Q: What does r²SCAN+U give for La<sub>2</sub>CuRuO<sub>6</sub> (P-1)?
A: The total spin moment per formula unit is 0.00 μB.

Task: estimate the r2SCAN result for K<sub>2</sub>MnF<sub>2</sub>Cl<sub>4</sub> (I4/mmm) (remark: another spin order may be lower).
Answer: total spin moment per formula unit 3.00 μB

Task: estimate the PBEsol result for Hf<sub>2</sub>CoIn (P4/mmm).
Answer: total spin moment per formula unit 0.85 μB

Task: estimate the HSE03 result for Sc3Mn2PdGe3 (Amm2) (remark: not the ground state).
Answer: total spin moment per formula unit 7.96 μB

Task: estimate the PBE result for CoNa2O4Pb (No. 12) (remark: another spin order may be lower).
Answer: total spin moment per formula unit 3.03 μB

Q: What does r²SCAN+rVV10 give for BaAu<sub>2</sub>Bi<sub>2</sub> (I4/mmm)?
A: The total spin moment per formula unit is 0.00 μB.

Task: estimate the r2SCAN result for La<sub>12</sub>Ge<sub>6</sub>C (R-3).
Answer: total spin moment per formula unit 0.00 μB

Q: What does r2SCAN give for ScPdGa (Pnma)?
A: The total spin moment per formula unit is 0.00 μB.